Formula, Symmetry, System, measured, Functional, Remark, Result
Pb2Cd2SnSe5, R-3m, R-3m order with 25% unlike pairs, -, r²SCAN, -, energy relative to the R-3m order with 0% unlike pairs -3.839 meV/atom
Ca3Al2N4, C2/c, "Mg on Al's site, in the growth that favours it most", -, r²SCAN with HSE06 band edges, further charges may be stable, formation energy with Fermi level at valence band top (charge 0) 1.48 eV; formation energy with Fermi level at valence band top (charge -1) 2.23 eV
tetragonal FeK₆Br₈, No. 139, -, -, r²SCAN+U+rVV10, -, field gradient Vzz (Fe) 20.6 ×10²¹ V/m²; field gradient's asymmetry (Fe) 0.06
tetragonal AgCo₂Ti₂, No. 127, -, -, r²SCAN, -, unscreened plasma energy of free electrons 2.69 eV; least unscreened plasma energy over polarisations 2.55 eV; lowest plasmon 12.09 eV; sunlight absorbed by an opaque piece 42 %; daylight through a 10 nm film 18 %; width of hyperbolic range 0.00 eV
tetragonal AgMgCaGe₂, No. 119, -, -, r²SCAN, -, elastic constant (C11) 112 GPa; elastic constant (C12) 33.2 GPa; elastic constant (C13) 37.8 GPa; elastic constant (C33) 131 GPa; elastic constant (C44) 43.4 GPa; elastic constant (C66) 25.6 GPa
O_i at the Er₃Si₅(0001)/Si(111) interface, -, 1.3×10¹⁴ per cm², -, HSE, another sort of site lies lower; an idealized interface; the same calculation in r2SCAN failed its lab check, electron barrier 0.27 eV; hole barrier 0.88 eV
orthorhombic TaO₂, No. 61, "(302) surface plane, terminated by 0.125 O (out of TaO₂) over a half layer of TaO₂, TaO₁.₈₇₅ (out of TaO₂) and TaO₂", -, r²SCAN, -, tensile surface stress averaged over directions 0.6 N/m
cubic Sc₄C₃, No. 220, "(110) surface plane, terminated by a half layer of C over C and Sc, from the bulk band edges", -, r²SCAN, -, surface electron affinity 2.95 eV
tetragonal PtPd₂Sc₃, No. 123, -, -, GGA-PBEsol, without LO-TO splitting, highest zone-center phonon 248 cm⁻¹
triclinic Ti₄Ca₄GeSi₃O₂₀, No. 1, -, -, HSE, -, electronic permittivity 3.84; refractive index 1.96; birefringence 0.176; reflectance below the gap 0.105; electronic polarisability 43.3 Å³ per formula unit
GaSe, P-6m2, -, -, G0W0@r²SCAN (with r²SCAN's spin-orbit coupling added), -, theoretical least direct gap by G0W0 with spin-orbit coupling 2.15 eV; theoretical excess of the least direct gap over the band gap by G0W0 with spin-orbit coupling 0.00 eV
half-Heusler BiNiY, No. 216, -, -, GGA-PBEsol, -, lowest optical phonon at the zone centre (negative if imaginary) 152.6 cm⁻¹; mean lattice thermal conductivity at 300 K 8.492 W/(m K); mean lattice thermal conductivity at 300 K with a single isotope of each element 8.583 W/(m K)
monoclinic IrCoTlCl₆, No. 5, -, -, r²SCAN+U+rVV10, -, volume 26.2 Å³ per atom
orthorhombic AgYbSb, No. 62, -, -, r²SCAN, -, bulk modulus 61 GPa
monoclinic FeLu₄SbO₁₀, No. 14, -, -, r²SCAN+U, -, theoretical band gap 2.80 eV
SrRuGe, P4/nmm, -, -, r²SCAN+rVV10, -, resistivity times mean free path along worst axis 188 ×10⁻¹⁶ Ω m²
monoclinic Cu₂Sc₃Si₄, No. 12, -, -, SevenNet-l3i5 (machine-learned potential), -, formation energy -0.66 eV per atom
PdCu4Au, F-43m, -, -, r²SCAN, -, elastic constant (C11) 215 GPa; elastic constant (C12) 136 GPa; elastic constant (C44) 61.0 GPa
tetragonal Mg₅S₄Te, No. 119, +1% biaxial strain in the (001) plane, -, MACE-MPA-0 (machine-learned potential), -, volume 25.5 Å³ per atom
orthorhombic ScBiO₄, No. 65, -, -, r²SCAN with spin–orbit coupling, "The undoped crystal's own electrons and holes change the coefficient by 10 μV/K or more up to 10¹⁹ per cm³ at 900 K, and the second set's often at heavier doping and lower temperature too. Those values, of which some even have their sign reversed, hang on the gap, and on giving electrons and holes the same relaxation time. r2SCAN usually makes a gap too narrow. HSE06 gives these bands a gap of 1.80 eV", undoped Seebeck coefficient (600 K) -515 μV/K; undoped Seebeck coefficient (900 K) -363 μV/K
hexagonal NiCsBr₃, No. 194, "(101̄1) surface plane, terminated by 0.5 Br (out of 2 Br) over a half layer of Ni, 1.5 Br (out of 2 Br) and CsBr, from the bulk band edges", -, r²SCAN+U+rVV10, -, surface ionization energy 7.03 eV
tetragonal Cr₃B₂, No. 127, no spin, Cr3B2 (phase not stated): density 6.1 g/cm³, r²SCAN, -, density 6.71 g/cm³; cohesive energy 4.87 eV/atom; states at Fermi level 0.719 per eV per atom
triclinic C₁₈H₁₆FNO₂S₂, No. 2, -, -, r²SCAN+rVV10, -, mean Bader basin volume (C) 10.2 Å³; mean Bader basin volume (H) 6.4 Å³; mean Bader basin volume (O) 18.5 Å³; mean Bader basin volume (N) 14.8 Å³; mean Bader basin volume (S) 16.4 Å³; mean Bader basin volume (F) 16.4 Å³
tetragonal HfCs₂Br₅I, No. 107, -, -, M11, -, theoretical band gap 8.72 eV